DFT results

formula	space group	theory	remark	result
In3NSb2	P3m1	PET-OMat-S (machine-learned potential)	-	unit cell volume (Z = 2) 349.5 Å³
Er6Cu16Al7	Fm-3m	DFT-r2SCAN	-	cell volume (116 atoms) 1801 Å³
C15 YAl2	-	RPBE	-	unit-cell volume 500.2 Å³; number of formula units Z 8
TiMnPd6Zn8	I4/mmm	DFT-PBEsol	doubtful	volume of the conventional unit cell 442.6 Å³; number of formula units Z 2
Zr2SnPtS8	C2/m	PET-OMAD-S (machine-learned potential)	-	volume of the conventional unit cell (24 atoms) 522.1 Å³
SrZnAs	C2/m	DFT-HSE06	-	unit cell volume 307.3 Å³; number of atoms in the cell 12; volume per atom 25.61 Å³
Na3Li2Ge3	P6_3/mcm	DFT-r2SCAN	-	unit cell volume (Z = 2) 326.4 Å³
LiNiOS	P3m1	DFT-PBEsol	-	cell volume (4 atoms) 44.31 Å³
KYH4	R-3m	DFT-r2SCAN	-	unit cell volume (hexagonal axes) 282.8 Å³; number of atoms in the cell 18
CdZnO2	R-3m	DFT-PBE	-	volume of the conventional unit cell (hexagonal axes) 142.5 Å³; number of atoms in the cell 12; volume per atom 11.87 Å³
Ca2TiMnO6	P4/mmm	DFT-PBEsol	-	conventional cell volume (Z = 1) 107.8 Å³
Cs3Sb2Br9	P-3m1	HSE06+D3	-	unit cell volume (14 atoms) 506.0 Å³
Pb4Mg2S3Se3	C2/m	DFT-HSE06	-	unit cell volume (24 atoms) 602.5 Å³; volume per atom 25.10 Å³
YAlO3	R-3c	DFT-PBE	-	cell volume (hexagonal axes) 310.5 Å³; number of formula units Z 6
LiSr3RhO6	R-3c	DFT-r2SCAN	-	unit cell volume (hexagonal axes) 885.7 Å³; number of atoms in the cell 66
CrSi4O10	P-1	r²SCAN+U	-	unit-cell volume 460.2 Å³; number of formula units Z 2